Computed values

r²SCAN+rVV10 gives SnZnK2Se4 in I-42m a number of 5p electrons per tin atom in filled states of 2.1, a number of 4p electrons per selenium atom in filled states of 4.9 and a centre of gravity of the occupied Se 4p states with respect to the top of the valence band of -1.65 eV.
r²SCAN+rVV10 predicts that C13H7Cl3O2 in P-1 has a 11 component of the elastic stiffness tensor in Voigt notation of 17.6 GPa, a 12 component of the elastic stiffness tensor in Voigt notation of 4.7 GPa, a 13 component of the elastic stiffness tensor in Voigt notation of 10.8 GPa, a 22 component of the elastic stiffness tensor in Voigt notation of 12.2 GPa, a 23 component of the elastic stiffness tensor in Voigt notation of 8.7 GPa and a 33 component of the elastic stiffness tensor in Voigt notation of 20.4 GPa.
r²SCAN gives AlP3 in R-3m a DOS at the Fermi level of 0.034 per eV per atom.
r²SCAN gives Al2Au7Ag3 in P-1 a DOS at EF with SOC of 0.28 per eV per atom.
r²SCAN+U gives manganese oxyhydroxide in Pnma a 11 component of the elastic stiffness tensor in Voigt notation of 142 GPa, a 12 component of the elastic stiffness tensor in Voigt notation of 54.2 GPa, a 13 component of the elastic stiffness tensor in Voigt notation of 45.8 GPa, a 22 component of the elastic stiffness tensor in Voigt notation of 333 GPa, a 23 component of the elastic stiffness tensor in Voigt notation of 48.8 GPa and a 33 component of the elastic stiffness tensor in Voigt notation of 152 GPa.
a thermal average over PBEsol's bands (fitted to HSE06's) gives Zn4O3Se in I-42m an electron conductivity mass m*c from the HSE06 band structure of 0.195 mₑ.
r²SCAN predicts that Rh2CuSi in Fm-3m has a lowest optical-branch frequency at the BZ center (negative for an imaginary mode) of 199.0 cm-1.
r²SCAN+rVV10 shifted to the HSE06 gap predicts that ZnSnSbP in I212121 has an index of refraction for a-polarized light (589 nm) of 4.31, a nb(589 nm) of 4.39 and a refractive index nc at 589 nm of 4.52.